compound	symmetry	method	compression modulus [GPa]
triclinic SbI2Cl	P-1	r²SCAN+rVV10	9
hexagonal AlNiCe	P-62m	r2SCAN	97
tetragonal RuMnTaTi	P4mm	r2SCAN	237
trigonal In2Pt3RhY2	P3m1	r2SCAN	133
rhombohedral Co5AsO8	R-3m	r²SCAN+U	174
ScMn2	Fd-3m	r2SCAN	62
trigonal VW3C2Si2	P3m1	PET-OMat-S (machine-learned potential)	229
rhombohedral scandium(III) hydroxide	R-3	r2SCAN	77
monoclinic calcium gallate	P2_1	r²SCAN+rVV10	65
rhombohedral Ti5Ga2N3	R-3m	r2SCAN	185
cubic rubidium aluminate	Fd-3m	r2SCAN	101
hexagonal MoNbSe4	P-6m2	r²SCAN+rVV10	48
trigonal GaGeSbSe	P3m1	r²SCAN+rVV10	29
orthorhombic RuMo3Nb4	Pmmm	r2SCAN	231
Zn4SSeTe2	Amm2	PBEsol	59
tetragonal SnAl4Ni15	P4/mmm	r2SCAN	198